Computed values

Q: What does r²SCAN give for monoclinic LaMgSi [C2/m]?
A: The nearest neighbours (Si–Si) is 2.67 Å, the nearest neighbours (Mg–Si) is 2.76 Å and the nearest neighbours (La–Si) is 3.14 Å.

Q: What does r2SCAN + spin-orbit coupling give for p-type carriers in monoclinic AgMgInSe₃ [Cm] (remark: The undoped crystal's own electrons and holes change the coefficient by 10 μV/K or more up to 10¹⁸ per cm³ at 600 K and up to 10¹⁹ at 900 K, and the second set's often at heavier doping and lower temperature too. Those values hang on the gap, and on giving electrons and holes the same relaxation time. r2SCAN usually makes a gap too narrow. HSE06 gives these bands a gap of 1.21 eV)?
A: The highest power factor over relaxation time (300 K) is 14 ×10¹⁰ W/(m K² s), the highest power factor over relaxation time (600 K) is 26 ×10¹⁰ W/(m K² s) and the highest power factor over relaxation time (900 K) is 35 ×10¹⁰ W/(m K² s).

Task: estimate the r2SCAN with HSE06 band edges result for a film of crystalline Zr₃WN₄ on Al₂O₃, with 2 interfacial O atoms per nm² (remark: a learned potential made the glass; doubtful).
Answer: hole barrier 4.504 eV

Task: estimate the r²SCAN result for orthorhombic Cu₂IrS₄ [Imma].
Answer: mean Bader basin volume (Cu) 11.9 Å³, mean Bader basin volume (Ir) 14.9 Å³ and mean Bader basin volume (S) 19.8 Å³

Task: estimate the r2SCAN+rVV10 result for monoclinic AcCuAs₂ [P2₁/m].
Answer: bulk modulus 82 GPa

Task: estimate the MACE-MPA-0 (machine-learned potential) result for monoclinic Cu₄MnSi₂S₇ [C2].
Answer: volume 18 Å³/atom

Q: What does r²SCAN give for Ag5Zn2Al2 [P-1]?
A: The shear modulus is 28.4 GPa, the Young's modulus is 77.0 GPa, the Poisson ratio is 0.36, the density is 8.16 g/cm³, the hydrostatic bulk modulus is 83.9 GPa and the universal anisotropy index is 1.7.

Task: estimate the r2SCAN+rVV10 result for a PbSe(110) [Fm3̄m]/HfSiO₄(100) [I4₁/amd] junction.
Answer: work of separation 0.91 J/m², shortest distance across 2.34 Å and interface dipole -0.63 eV